Simulation summary

orthorhombic W2CoPt [No. 25] | DFT-PBEsol | unit cell volume (Z = 1) 56.05 Å³
triclinic ordered Sn0.5Si0.25Ge0.25Se2 [No. 2] | MACE-MPA-0 (machine-learned potential) | unit cell volume (12 atoms) 312.9 Å³
tetragonal YSc2Ge [No. 86] | DFT-r2SCAN | unit cell volume (Z = 8) 765.1 Å³
Sr2AsNbTe6 [P-3m1] | DFT-PBEsol | unit cell volume (Z = 1) 306.1 Å³
tetragonal Nb3IrPd2 [No. 123] | PET-OMat-S (machine-learned potential) | unit cell volume (6 atoms) 98.45 Å³ | volume per atom 16.41 Å³
KCeS2 [R-3m] | r2SCAN+rVV10 | unit cell volume (hexagonal axes) 335.2 Å³ | number of formula units Z 3
ZnTcF6 [P-31c] | DFT-r2SCAN | unit cell volume 200.6 Å³ | number of formula units Z 2
CsTl4I5 [P4/mmm] | rev-vdW-DF2 | unit cell volume (10 atoms) 388.8 Å³
orthorhombic RbLi2Bi [No. 59] | DFT-HSE06 | unit cell volume (8 atoms) 249.6 Å³ | volume per atom 31.20 Å³
hexagonal V3C [No. 182] | DFT-r2SCAN | unit cell volume 93.44 Å³ | number of atoms in the cell 8
cubic Cs2LiLuI6 [No. 225] | PET-OMAD-S (machine-learned potential) | unit cell volume 1606 Å³ | number of formula units Z 4
tetragonal BaAl4 [No. 139] | MACE-MPA-0 (machine-learned potential) | unit cell volume 237.1 Å³ | number of atoms in the cell 10 | volume per atom 23.71 Å³